Simulation summary

- YPd₁₂Sn₃ (P4/mmm): r2SCAN E above hull 2 meV atom⁻¹, cohesive energy (E_coh) 4.54 eV/atom, Fermi-level density of states 0.13 per eV per atom, bare electronic specific heat coefficient γ 5.0 mJ/(mol K²), mass density 10.96 g/cm³, energy of formation including the spin-orbit interaction -0.588 eV/atom
- Cs₃Tl₂Br₅Cl₂ (I4/mmm): r2SCAN+rVV10 E above hull 50 meV atom⁻¹, cohesive energy (E_coh) 2.90 eV/atom, Fermi-level density of states 0.17 per eV per atom, bare electronic specific heat coefficient γ 4.8 mJ/(mol K²), mass density 4.57 g/cm³, energy of formation including the spin-orbit interaction -1.455 eV/atom
- CaMg3Zn3 (P21/m): r2SCAN E above hull 90 meV atom⁻¹, cohesive energy (E_coh) 1.75 eV/atom, Fermi-level density of states 0.40 per eV per atom, bare electronic specific heat coefficient γ 6.58 mJ/(mol K²), mass density 3.42 g/cm³
- Y₂Mn₂Co₁₅ (R3̄m): r2SCAN E above hull 2 meV atom⁻¹, cohesive energy (E_coh) 4.61 eV/atom, Fermi-level density of states 0.58 per eV per atom, bare electronic specific heat coefficient γ 26.0 mJ/(mol K²), mass density 7.95 g/cm³
- NbRh5 (Cmmm): r2SCAN E above hull 12 meV atom⁻¹, cohesive energy (E_coh) 5.98 eV/atom, Fermi-level density of states 0.73 per eV per atom, bare electronic specific heat coefficient γ 10.38 mJ/(mol K²), mass density 11.79 g/cm³
- HfTi₂O (Cmmm): r2SCAN E above hull 0.0 meV atom⁻¹, cohesive energy (E_coh) 6.20 eV/atom, Fermi-level density of states 0.48 per eV per atom, bare electronic specific heat coefficient γ 4.56 mJ/(mol K²), mass density 8.31 g/cm³, energy of formation including the spin-orbit interaction -1.554 eV/atom
- Cs₃Pb₂CuCl₉ (P3̄m1): r2SCAN+rVV10 E above hull 24 meV atom⁻¹, cohesive energy (E_coh) 3.33 eV/atom, Fermi-level density of states 0.13 per eV per atom, bare electronic specific heat coefficient γ 4.8 mJ/(mol K²), mass density 4.35 g/cm³, energy of formation including the spin-orbit interaction -1.658 eV/atom
- LuB12 (Fm-3m): r2SCAN E above hull 0.0 meV atom⁻¹, cohesive energy (E_coh) 6.31 eV/atom, Fermi-level density of states 0.07 per eV per atom, bare electronic specific heat coefficient γ 2.2 mJ/(mol K²), mass density 4.91 g/cm³ [experiment: Sommerfeld coefficient = 4.2 mJ/(mol K²) (specific heat), density = 4.87 g/cm³ (cubic, theoretical density from lattice)]
- AgSb (P1̄): r2SCAN E above hull 121 meV atom⁻¹, cohesive energy (E_coh) 2.59 eV/atom, Fermi-level density of states 0.33 per eV per atom, bare electronic specific heat coefficient γ 1.56 mJ/(mol K²), mass density 7.92 g/cm³, energy of formation including the spin-orbit interaction 0.123 eV/atom
- La2Pd4Ge3Bi (P-4m2): r2SCAN E above hull 62 meV atom⁻¹, cohesive energy (E_coh) 4.62 eV/atom, Fermi-level density of states 0.57 per eV per atom, bare electronic specific heat coefficient γ 13.5 mJ/(mol K²), mass density 9.01 g/cm³, energy of formation including the spin-orbit interaction -0.789 eV/atom
- YPdAl₃ (P2₁/m): r2SCAN E above hull 56 meV atom⁻¹, cohesive energy (E_coh) 4.50 eV/atom, Fermi-level density of states 0.37 per eV per atom, bare electronic specific heat coefficient γ 4.30 mJ/(mol K²), mass density 4.91 g/cm³
- Ni₆Zn₅In (Immm): r2SCAN E above hull 38 meV atom⁻¹, cohesive energy (E_coh) 3.35 eV/atom, Fermi-level density of states 0.30 per eV per atom, bare electronic specific heat coefficient γ 8.5 mJ/(mol K²), mass density 9.02 g/cm³
- CrRu₆Ga₅ (Immm): r2SCAN E above hull 0.0 meV atom⁻¹, cohesive energy (E_coh) 4.92 eV/atom, Fermi-level density of states 0.74 per eV per atom, bare electronic specific heat coefficient γ 20.9 mJ/(mol K²), mass density 10.34 g/cm³
- CaMg₃Rh₂ (P6/mmm): r2SCAN E above hull 49 meV atom⁻¹, cohesive energy (E_coh) 3.38 eV/atom, Fermi-level density of states 0.42 per eV per atom, bare electronic specific heat coefficient γ 5.94 mJ/(mol K²), mass density 4.44 g/cm³
- Ag2Au2In (C2/m): r2SCAN E above hull 26 meV atom⁻¹, cohesive energy (E_coh) 3.12 eV/atom, Fermi-level density of states 0.26 per eV per atom, bare electronic specific heat coefficient γ 3.10 mJ/(mol K²), mass density 13.26 g/cm³, energy of formation including the spin-orbit interaction -0.125 eV/atom
- TiPd₄Pt₃ (Immm): r2SCAN E above hull 0.0 meV atom⁻¹, cohesive energy (E_coh) 5.25 eV/atom, Fermi-level density of states 0.74 per eV per atom, bare electronic specific heat coefficient γ 13.84 mJ/(mol K²), mass density 14.66 g/cm³, energy of formation including the spin-orbit interaction -0.473 eV/atom
- Hf2Mn2Al (P4/mbm): r2SCAN E above hull 129 meV atom⁻¹, cohesive energy (E_coh) 4.74 eV/atom, Fermi-level density of states 0.63 per eV per atom, bare electronic specific heat coefficient γ 7.35 mJ/(mol K²), mass density 9.42 g/cm³, energy of formation including the spin-orbit interaction -0.185 eV/atom
- YNiGa (Pnma): r2SCAN E above hull 0.0 meV atom⁻¹, cohesive energy (E_coh) 4.53 eV/atom, Fermi-level density of states 0.60 per eV per atom, bare electronic specific heat coefficient γ 4.23 mJ/(mol K²), mass density 6.75 g/cm³
- CuAg₁₂Au₅ (C2/m): r2SCAN E above hull 24 meV atom⁻¹, cohesive energy (E_coh) 3.12 eV/atom, Fermi-level density of states 0.23 per eV per atom, bare electronic specific heat coefficient γ 9.7 mJ/(mol K²), mass density 12.68 g/cm³, energy of formation including the spin-orbit interaction -0.036 eV/atom
- Sc₈RhIn₃ (P6₃mc): r2SCAN E above hull 0.0 meV atom⁻¹, cohesive energy (E_coh) 4.29 eV/atom, Fermi-level density of states 0.24 per eV per atom, bare electronic specific heat coefficient γ 7.0 mJ/(mol K²), mass density 4.98 g/cm³
- VRh₅Al₄ (P4/mmm): r2SCAN E above hull 19 meV atom⁻¹, cohesive energy (E_coh) 5.63 eV/atom, Fermi-level density of states 0.36 per eV per atom, bare electronic specific heat coefficient γ 8.4 mJ/(mol K²), mass density 8.39 g/cm³
- Ce₃Ni₂B₂N₃ (I4/mmm): r2SCAN E above hull 0.0 meV atom⁻¹, cohesive energy (E_coh) 6.03 eV/atom, Fermi-level density of states 0.61 per eV per atom, bare electronic specific heat coefficient γ 14.3 mJ/(mol K²), mass density 7.71 g/cm³
- CaNi₂Cu₄ (I4/mmm): r2SCAN E above hull 77 meV atom⁻¹, cohesive energy (E_coh) 3.87 eV/atom, Fermi-level density of states 0.51 per eV per atom, bare electronic specific heat coefficient γ 8.40 mJ/(mol K²), mass density 7.36 g/cm³
- La3NTeSe (P21/m): r2SCAN+rVV10 E above hull 76 meV atom⁻¹, cohesive energy (E_coh) 5.63 eV/atom, Fermi-level density of states 0.33 per eV per atom, bare electronic specific heat coefficient γ 4.68 mJ/(mol K²), mass density 5.81 g/cm³, energy of formation including the spin-orbit interaction -1.851 eV/atom